DFT results

Crystal & Space group & Case & Method & Remark & top zone-centre optical mode [cm⁻¹] \\
\hline
CsLiSe & No. 129 & - & DFT (LDA) & without LO-TO splitting & 372 \\
Mg$_2$H$_2$O$_3$ & No. 164 & -1% [11$\bar{2}$0] uniaxial strain & r2SCAN+D3(BJ) & without LO-TO splitting & 3891 \\
ZrRh$_3$Zn$_2$ & No. 164 & - & DFT-PBEsol & without LO-TO splitting & 231 \\
Pb$_2$Sn$_3$HgTe$_6$ & No. 8 & - & DFT-r2SCAN & without LO-TO splitting & 114 \\
Cd2Mg2SSe3 & Amm2 & - & DFT-r2SCAN & without LO-TO splitting & 314 \\
orthorhombic vanadium hemicarbide & - & - & DFT-r2SCAN & without LO-TO splitting & 742 \\
MoO$_{8}$TiY$_{2}$ & I$\bar{4}$, No. 82 & - & DFT-r2SCAN & without LO-TO splitting & 882 \\
ZnCdI$_4$ & No. 17 & in the ZnCdAt$_4$ lattice & DFT-PBEsol & without LO-TO splitting & 184 \\
Hf2Co3Al & Cmmm & - & DFT-PBEsol & without LO-TO splitting & 310 \\
ZrNbSi2As2 & P4mm & - & PET-OMAD-S (machine-learned potential) & without LO-TO splitting & 368 \\
MgYPd & No. 62 & - & PET-OMat-S (machine-learned potential) & without LO-TO splitting & 258 \\
Ba$_3$Sr$_4$O$_7$ & No. 71 & - & DFT-r2SCAN & without LO-TO splitting & 441 \\
AgZnInSe$_3$ & No. 8 & - & MACE-MPA-0+D3(BJ) (machine-learned potential) & without LO-TO splitting & 226 \\
SrAu2O2 & I41/amd & - & BEEF-vdW & without LO-TO splitting & 511 \\
YZrAs & P4/nmm & - & PET-MAD-S 1.6 (machine-learned potential) & without LO-TO splitting & 259 \\
beryllium titanate (BeTiO$_3$) & No. 148 & - & r2SCANh & without LO-TO splitting & 776 \\
MoPd4 & I4/m & +3% biaxial strain in the (001) plane & SevenNet-l3i5 (machine-learned potential) & without LO-TO splitting & 183 \\
titanium monoarsenide (TiAs) & No. 187 & - & DFT-HSE06 & without LO-TO splitting & 259 \\
BaHfO$_{5}$Si & C2/c, No. 15 & - & DFT-PBEsol & without LO-TO splitting & 923 \\
Ca$_3$AlN$_3$ & No. 14 & - & DFT-r2SCAN & without LO-TO splitting & 705 \\
CrB-type YGe & - & [010]–[100] shear strain: +2.4% & DFT-PBEsol & without LO-TO splitting & 212 \\
RuPt$_2$Al$_4$ & No. 166 & -1% [0001] uniaxial strain & DFT-PBEsol & without LO-TO splitting & 370 \\
MgIn2HfO6 & R3 & -4.5% uniaxial strain along [11-20], other dimensions held & SevenNet-l3i5 (machine-learned potential) & without LO-TO splitting & 678 \\
Al3PAsSb & P3m1 & +1.6% biaxial strain in the (11-20) plane & DFT-r2SCAN & without LO-TO splitting & 418 \\